DFT results

At the PET-OMat-S (machine-learned potential) level, Hf$_2$Ga$_3$ (space group Cmcm) shows a volume of the unit cell (Z = 4) of 358.4 Å³.
At the r2SCAN meta-GGA level, CaOsAsF (space group P4/nmm) shows a volume of the unit cell of 133.0 Å³ and a number of formula units Z of 2.
At the r²SCAN+rVV10 level, La$_4$Ir$_2$Br (space group R-3m) shows a volume of the unit cell (hexagonal axes) of 663.4 Å³ and a number of atoms in the cell of 21.
According to HISS, Ti$_2$NiH$_2$ (space group I4/mmm) (remark: doubtful: it relaxed to a cell whose proportions differ from the given one's by over 8%) has a volume of the unit cell (Z = 2) of 94.47 Å³.